MACE-MPA-0 (machine-learned potential) gives Si2GeN4 (P21/m) a unit cell volume (Z = 2) of 157.5 Å³.
rev-vdW-DF2 predicts that N2Te3O (Cc) has a unit cell volume of 478.7 Å³, a number of formula units Z of 4 and a volume per atom of 19.95 Å³.
r²SCAN+D4 gives Ge2H3Br2 (R3) a unit cell volume (hexagonal axes, 42 atoms) of 963.5 Å³ and a volume per atom of 22.94 Å³.
DFT (LDA) predicts that CaIn2O4 (Fd-3m) has a unit cell volume of 785.2 Å³, a number of atoms in the cell of 56 and a volume per atom of 14.02 Å³.
DFT-PBEsol predicts that wurtzite indium(III) antimonide has a unit cell volume of 138.5 Å³ and a number of atoms in the cell of 4.
HSE06+D3 gives TlInCl6 (C2) a unit cell volume (Z = 2) of 460.2 Å³.
rev-vdW-DF2 predicts that GeAs4STe6 (P-3m1) has a unit cell volume (Z = 1) of 320.9 Å³.
DFT-r2SCAN predicts that HfAuAl (P63mc) has a unit cell volume (Z = 2) of 109.7 Å³ and a volume per atom of 18.29 Å³.
r²SCAN+D3(BJ) gives Sn2CS2 (I4/mmm) a unit cell volume of 179.8 Å³ and a number of formula units Z of 2.
MACE-MPA-0 (machine-learned potential) predicts that CrRe2O9 (P4/mmm) has a unit cell volume of 163.6 Å³ and a number of atoms in the cell of 12.
SCAN+rVV10 gives Nb2Fe (P-3m1) (remark: doubtful: a missing or small moment may come from starting with too little spin, or none) a unit cell volume of 90.53 Å³ and a number of atoms in the cell of 6.
DFT-HSE06 gives TbY2AuZn2 (P-3m1) a unit cell volume of 139.4 Å³ and a number of atoms in the cell of 6.
DFT-r2SCAN gives Co3Ni3Cu (P2/m) a unit cell volume (28 atoms) of 300.7 Å³.
r²SCAN+rVV10 gives C15H9Cl2NO3 (P-1) a unit cell volume of 634.2 Å³ and a number of atoms in the cell of 60.
DFT-HSE06 gives BeGeAsP (I212121) a unit cell volume of 296.3 Å³ and a number of formula units Z of 4.
rigid-ion Morse (force field) predicts that Ca2TiSiO6 (Fm-3m) has a unit cell volume (Z = 4) of 419.4 Å³.
PET-OMAD-S (machine-learned potential) predicts that AuCd (P63/mmc) has a unit cell volume (4 atoms) of 86.25 Å³.
PET-MAD-S 1.6 (machine-learned potential) gives BeZnSe2 (P-4m2) a unit cell volume (4 atoms) of 79.33 Å³ and a volume per atom of 19.83 Å³.
BLYP predicts that Na2TaNbO6 (R3) has a unit cell volume (hexagonal axes) of 378.6 Å³ and a number of formula units Z of 3.
DFT-r2SCAN predicts that Y6NiPt (Pmc21) has a unit cell volume of 438.7 Å³ and a number of formula units Z of 2.
DFT-r2SCAN predicts that Sc2AgGa2 (P4/mbm) has a unit cell volume of 188.5 Å³ and a number of formula units Z of 2.
DFT (LDA) gives Hg5Se4Te (R3m) a unit cell volume (hexagonal axes, 30 atoms) of 881.2 Å³.
DFT-PBEsol gives Co5Ni2Si2Ge2 (P3m1) a unit cell volume (11 atoms) of 124.6 Å³ and a volume per atom of 11.33 Å³.
DFT-PBEsol predicts that ordered W0.5Mo0.5O3 (P4/nmm) has a unit cell volume of 223.1 Å³ and a number of atoms in the cell of 16.